{"compound": "HfNb3N2", "space_group": "P4mm, no. 99", "system": "at the lattice parameters of HfW3N2", "method": "PBEsol", "C33 [GPa]": 501.2, "C44 [GPa]": 95.84, "Voigt-Reuss-Hill Poisson ratio ν_VRH": 0.316, "isotropic aggregate V_P [km s⁻¹]": 6.686, "v_t (polycrystal) [km s⁻¹]": 3.465, "Debye temperature Θ_D from the average sound velocity [K]": 499.0}
{"compound": "Na2NiO2", "space_group": "R-3m, no. 166", "method": "HSE06", "remark": "doubtful: it relaxed to a cell whose proportions differ from the given one's by over 8%", "formation energy per atom [eV atom⁻¹]": -1.11}
{"compound": "Ca2Pd", "space_group": "P-62m", "method": "r²SCAN", "Re ε_r at 633 nm wavelength": -7.9, "ε_2 at 633 nm": 11}
{"compound": "K2AlH5", "space_group": "P4/mmm, no. 123", "method": "LDA", "bulk elastic modulus [GPa]": 25}